DFT results

orthorhombic La4NiO8 (No. 65), conduction electrons; r²SCAN+U + SOC (remark: The undoped crystal's own electrons and holes change the coefficient by 10 μV/K or more up to 10¹⁹ per cm³ at 900 K, and the second set's often at heavier doping and lower temperature too. Those values hang on the gap, and on giving electrons and holes the same relaxation time. HSE06 gives these bands a gap of 2.18 eV); S (300 K, doping 1e+18 cm⁻³): -665 μV K⁻¹; S (300 K, doping 1e+19 cm⁻³): -468 μV K⁻¹; S (300 K, doping 1e+20 cm⁻³): -278 μV K⁻¹; S (300 K, doping 1e+21 cm⁻³): -117 μV K⁻¹
NaZnAs (P4/nmm), holes; r²SCAN + SOC (remark: The undoped crystal's own electrons and holes change the coefficient by 10 μV/K or more up to 10¹⁸ per cm³ at 900 K, and the second set's often at heavier doping and lower temperature too. Those values hang on the gap, and on giving electrons and holes the same relaxation time. r2SCAN usually makes a gap too narrow); S (300 K, doping 1e+18 cm⁻³): 470 μV K⁻¹; S (300 K, doping 1e+19 cm⁻³): 291 μV K⁻¹; S (300 K, doping 1e+20 cm⁻³): 160 μV K⁻¹; S (300 K, doping 1e+21 cm⁻³): 58 μV K⁻¹
monoclinic Sr2ScNbO6 (No. 12), holes; HSE06 + SOC; S (300 K, doping 1e+18 cm⁻³): 697 μV K⁻¹; S (300 K, doping 1e+19 cm⁻³): 499 μV K⁻¹; S (300 K, doping 1e+20 cm⁻³): 306 μV K⁻¹; S (300 K, doping 1e+21 cm⁻³): 145 μV K⁻¹
K3VO2(SO4)2 (P21), electrons; HSE06 + SOC (remark: The electrons are so heavy that they may hop rather than move in bands, which the calculation assumes); S (300 K, doping 1e+18 cm⁻³): -788 μV K⁻¹; S (300 K, doping 1e+19 cm⁻³): -590 μV K⁻¹; S (300 K, doping 1e+20 cm⁻³): -391 μV K⁻¹; S (300 K, doping 1e+21 cm⁻³): -186 μV K⁻¹
tetragonal Ba4BiSbO (No. 107), conduction electrons; HSE06 + SOC; S (300 K, doping 1e+18 cm⁻³): -322 μV K⁻¹; S (300 K, doping 1e+19 cm⁻³): -144 μV K⁻¹; S (300 K, doping 1e+20 cm⁻³): -47 μV K⁻¹
monoclinic strontium dialuminate (No. 15), holes; HSE06 + SOC; S (300 K, doping 1e+18 cm⁻³): 684 μV K⁻¹; S (300 K, doping 1e+19 cm⁻³): 486 μV K⁻¹; S (300 K, doping 1e+20 cm⁻³): 286 μV K⁻¹; S (300 K, doping 1e+21 cm⁻³): 72 μV K⁻¹
anti-CdCl2-type Cs2O (R-3m), electrons; HSE06 + SOC; S (300 K, doping 1e+18 cm⁻³): -369 μV K⁻¹; S (300 K, doping 1e+19 cm⁻³): -182 μV K⁻¹; S (300 K, doping 1e+20 cm⁻³): -54 μV K⁻¹
tetragonal NaAlGe (No. 129), conduction electrons; r²SCAN + SOC (remark: The undoped crystal's own electrons and holes change the coefficient by 10 μV/K or more up to 10²⁰ per cm³ at 300 K, up to 10²⁰ at 600 K and up to 10²⁰ at 900 K, and the second set's often at heavier doping and lower temperature too. Those values, of which some even have their sign reversed, hang on the overlap, and on giving electrons and holes the same relaxation time. r2SCAN can close a real gap. HSE06 gives these bands no gap); S (300 K, doping 1e+18 cm⁻³): 36 μV K⁻¹; S (300 K, doping 1e+19 cm⁻³): 35 μV K⁻¹; S (300 K, doping 1e+20 cm⁻³): 26 μV K⁻¹; S (300 K, doping 1e+21 cm⁻³): -31 μV K⁻¹
cubic AgIn5S8, conduction electrons; HSE06 + SOC; S (300 K, doping 1e+18 cm⁻³): -238 μV K⁻¹; S (300 K, doping 1e+19 cm⁻³): -84 μV K⁻¹; S (300 K, doping 1e+20 cm⁻³): -23 μV K⁻¹
Ba2SrO3 (Fddd), holes; r²SCAN + SOC; S (300 K, doping 1e+18 cm⁻³): 728 μV K⁻¹; S (300 K, doping 1e+19 cm⁻³): 530 μV K⁻¹; S (300 K, doping 1e+20 cm⁻³): 332 μV K⁻¹; S (300 K, doping 1e+21 cm⁻³): 134 μV K⁻¹
triclinic Ge5Si11 (No. 1), conduction electrons; HSE06 + SOC; S (300 K, doping 1e+18 cm⁻³): -498 μV K⁻¹; S (300 K, doping 1e+19 cm⁻³): -302 μV K⁻¹; S (300 K, doping 1e+20 cm⁻³): -124 μV K⁻¹; S (300 K, doping 1e+21 cm⁻³): -36 μV K⁻¹
alpha-antimony tetroxide, holes; HSE06 + SOC; S (300 K, doping 1e+18 cm⁻³): 621 μV K⁻¹; S (300 K, doping 1e+19 cm⁻³): 424 μV K⁻¹; S (300 K, doping 1e+20 cm⁻³): 234 μV K⁻¹; S (300 K, doping 1e+21 cm⁻³): 93 μV K⁻¹
orthorhombic P4ON6 (No. 58), holes; HSE06 + SOC; S (300 K, doping 1e+18 cm⁻³): 752 μV K⁻¹; S (300 K, doping 1e+19 cm⁻³): 554 μV K⁻¹; S (300 K, doping 1e+20 cm⁻³): 356 μV K⁻¹; S (300 K, doping 1e+21 cm⁻³): 167 μV K⁻¹
LaMgGa (P-62m), holes; r²SCAN + SOC (remark: The undoped crystal's own electrons and holes change the coefficient by 10 μV/K or more up to 10²⁰ per cm³ at 300 K, up to 10²¹ at 600 K and up to 10²¹ at 900 K, and the second set's often at heavier doping and lower temperature too. Those values, of which some even have their sign reversed, hang on the overlap, and on giving electrons and holes the same relaxation time. r2SCAN can close a real gap. HSE06 gives these bands no gap); S (300 K, doping 1e+18 cm⁻³): -25 μV K⁻¹; S (300 K, doping 1e+19 cm⁻³): -24 μV K⁻¹; S (300 K, doping 1e+20 cm⁻³): -12 μV K⁻¹; S (300 K, doping 1e+21 cm⁻³): 44 μV K⁻¹
m-hafnium oxide, holes; HSE06 + SOC; S (300 K, doping 1e+18 cm⁻³): 678 μV K⁻¹; S (300 K, doping 1e+19 cm⁻³): 481 μV K⁻¹; S (300 K, doping 1e+20 cm⁻³): 286 μV K⁻¹; S (300 K, doping 1e+21 cm⁻³): 105 μV K⁻¹
BiIrTe (P213), electrons; HSE06 + SOC; S (300 K, doping 1e+18 cm⁻³): -586 μV K⁻¹; S (300 K, doping 1e+19 cm⁻³): -391 μV K⁻¹; S (300 K, doping 1e+20 cm⁻³): -213 μV K⁻¹; S (300 K, doping 1e+21 cm⁻³): -74 μV K⁻¹